Calculations on MgIrIn4 (Pmma) with r2SCAN yield an energy above hull (E$_{hull}$) of 28 meV/atom, an E$_{coh}$ of 3.30 eV per atom, a density of states at the Fermi level of 0.30 per eV per atom, an unrenormalised electronic heat capacity coefficient of 4.26 mJ/(mol K²), a ρ$_{calc}$ of 8.39 g/cm^3 and a DFT+SOC formation energy of -0.222 eV per atom.
With r2SCAN, we obtain for intermetallic CaMgAl (Imma) an energy above hull (E$_{hull}$) of 35 meV/atom, an E$_{coh}$ of 2.67 eV per atom, a density of states at the Fermi level of 0.55 per eV per atom, an unrenormalised electronic heat capacity coefficient of 3.87 mJ/(mol K²) and a ρ$_{calc}$ of 2.08 g/cm^3.
Calculations on YAg8Al4 (I4/mmm) with r2SCAN yield an energy above hull (E$_{hull}$) of 0.0 meV/atom, an E$_{coh}$ of 3.40 eV per atom, a density of states at the Fermi level of 0.31 per eV per atom, an unrenormalised electronic heat capacity coefficient of 9.6 mJ/(mol K²) and a ρ$_{calc}$ of 7.71 g/cm^3.
Calculations on Ti$_{2}$GaC (titanium gallium carbide) (R$\bar{3}$m) with r2SCAN yield an energy above hull (E$_{hull}$) of 33 meV/atom, an E$_{coh}$ of 5.77 eV per atom, a density of states at the Fermi level of 0.31 per eV per atom, an unrenormalised electronic heat capacity coefficient of 2.96 mJ/(mol K²) and a ρ$_{calc}$ of 5.42 g/cm^3.
Calculations on Sc4Ni3Pt2 (C2/m) with r2SCAN yield an energy above hull (E$_{hull}$) of 77 meV/atom, an E$_{coh}$ of 5.38 eV per atom, a density of states at the Fermi level of 0.61 per eV per atom, an unrenormalised electronic heat capacity coefficient of 12.96 mJ/(mol K²), a ρ$_{calc}$ of 8.48 g/cm^3 and a DFT+SOC formation energy of -0.776 eV per atom.
With r2SCAN, we obtain for Rh$_{2}$Zn$_{4}$GeSi (P$\bar{6}$m2) an energy above hull (E$_{hull}$) of 40 meV/atom, an E$_{coh}$ of 3.54 eV per atom, a density of states at the Fermi level of 0.17 per eV per atom, an unrenormalised electronic heat capacity coefficient of 3.28 mJ/(mol K²) and a ρ$_{calc}$ of 7.97 g/cm^3.
Calculations on intermetallic YPtIn$_{4}$ (Cmcm) with r2SCAN yield an energy above hull (E$_{hull}$) of 39 meV/atom, an E$_{coh}$ of 3.83 eV per atom, a density of states at the Fermi level of 0.23 per eV per atom, an unrenormalised electronic heat capacity coefficient of 3.18 mJ/(mol K²), a ρ$_{calc}$ of 8.93 g/cm^3 and a DFT+SOC formation energy of -0.597 eV per atom.
Calculations on NbFe$_{4}$P$_{2}$ (niobium iron phosphide) (P4$_{2}$/mnm) with r2SCAN yield an energy above hull (E$_{hull}$) of 73 meV/atom, an E$_{coh}$ of 4.97 eV per atom, a density of states at the Fermi level of 0.56 per eV per atom, an unrenormalised electronic heat capacity coefficient of 9.17 mJ/(mol K²) and a ρ$_{calc}$ of 7.40 g/cm^3.
With r2SCAN, we obtain for Y$_{2}$CoNi$_{3}$As$_{4}$ (yttrium cobalt nickel arsenide) (P$\bar{4}$m2) an energy above hull (E$_{hull}$) of 65 meV/atom, an E$_{coh}$ of 4.65 eV per atom, a density of states at the Fermi level of 0.24 per eV per atom, an unrenormalised electronic heat capacity coefficient of 5.6 mJ/(mol K²) and a ρ$_{calc}$ of 7.44 g/cm^3.
With r2SCAN, we obtain for BaRh$_{12}$P$_{6}$ (barium rhodium phosphide) (R$\bar{3}$m) an energy above hull (E$_{hull}$) of 77 meV/atom, an E$_{coh}$ of 5.38 eV per atom, a density of states at the Fermi level of 0.54 per eV per atom, an unrenormalised electronic heat capacity coefficient of 23.9 mJ/(mol K²) and a ρ$_{calc}$ of 8.82 g/cm^3.
With r2SCAN, we obtain for HfRh4Si2 (Pnma) an energy above hull (E$_{hull}$) of 0.0 meV/atom, an E$_{coh}$ of 6.34 eV per atom, a density of states at the Fermi level of 0.43 per eV per atom, an unrenormalised electronic heat capacity coefficient of 7.07 mJ/(mol K²), a ρ$_{calc}$ of 10.86 g/cm^3 and a DFT+SOC formation energy of -0.988 eV per atom.
Calculations on FrEuF$_{3}$ (francium europium fluoride) (Pm$\bar{3}$m) with r2SCAN yield an energy above hull (E$_{hull}$) of 3 meV/atom, a density of states at the Fermi level of 0.23 per eV per atom, an unrenormalised electronic heat capacity coefficient of 2.75 mJ/(mol K²), a ρ$_{calc}$ of 6.48 g/cm^3 and a DFT+SOC formation energy of -3.552 eV per atom.